| Formula | Space group | Functional | Result |
|---|---|---|---|
| Hf3MoSi2 | P2/m | hybrid DFT (HSE06) | unit cell volume 104.7 Å³; number of atoms in the cell 6 |
| Cd3ZnTe4 | I-42m | r²SCAN+rVV10 | volume of the conventional unit cell 529.3 Å³; number of atoms in the cell 16 |
| Ta6Au3N2 | P-31m | DFT (r2SCAN) | conventional cell volume (Z = 2) 339.2 Å³; volume per atom 15.42 Å³ |
| BaAcGaO4 | I4mm | DFT (r2SCAN) | volume of the unit cell (14 atoms) 206.1 Å³; volume per atom 14.72 Å³ |
| Cr3Fe2Co2 | Cm | DFT (PBEsol) | unit cell volume (14 atoms) 151.2 Å³ |
| CrRh4 | I4/m | DFT (r2SCAN) | unit cell volume 136.9 Å³; number of atoms in the cell 10 |
| WSi8 | I4/mmm | DFT (PBEsol) | unit cell volume 247.7 Å³; number of formula units Z 2 |
| Zr4Nb4Ni | I4/mmm | PET-OMat-S (machine-learned potential) | cell volume V (Z = 2) 347.6 Å³ |
| Ti4HfCN4 | R3m | PET-MAD-S 1.6 (machine-learned potential) | conventional cell volume (hexagonal axes, 30 atoms) 303.8 Å³; volume per atom 10.13 Å³ |
| TiCr3Ge2C2 | P3m1 | DFT (r2SCAN) | unit cell volume (8 atoms) 98.32 Å³ |
| CaGeBr4 | C2/m | vdW-DF2 | unit cell volume 404.6 Å³; number of atoms in the cell 12; volume per atom 33.71 Å³ |
| Cu2HgBr4 | I-42m | GFN1-xTB (tight binding) | unit cell volume 397.0 Å³; number of atoms in the cell 14; volume per atom 28.36 Å³ |
| P2-type sodium cobalt oxide | - | DFT (r2SCAN) | volume of the conventional unit cell 74.64 Å³; number of atoms in the cell 8; volume per atom 9.330 Å³ |
| antimony selenide iodide (SbSeI) | P63mc | PET-OMat-S+D3(BJ) (machine-learned potential) | volume of the unit cell (Z = 2) 191.4 Å³; volume per atom 31.90 Å³ |
| Li3Ir3SnC | R3 | DFT (r2SCAN) | unit cell volume (hexagonal axes) 349.4 Å³; number of formula units Z 3 |
| MnCo4Ni | P2/m | DFT (r2SCAN) | unit cell volume 67.55 Å³; number of atoms in the cell 6 |